DFT results

Gd2Sc2BI5 [C2/m], 155Gd Mössbauer spectrum
functional: r2SCAN+rVV10
δ(Gd) relative to the SmPd3 source: 0.44 mm/s
Gd Mössbauer quadrupole coupling constant e²qQ: 4.99 mm/s
zz component of the Gd electric-field-gradient tensor in its principal axis system: 11.3 ×10²¹ V/m²
EFG asymmetry parameter η at the Gd site: 0.63